Compound; Symmetry; Functional; Result
AuAg5F4; Cm, monoclinic; r²SCAN; elastic constant (C46) 0.7 GPa
Sc4Rh7Sb6; Im-3m; r²SCAN; computed band gap with spin-orbit coupling 0.00 eV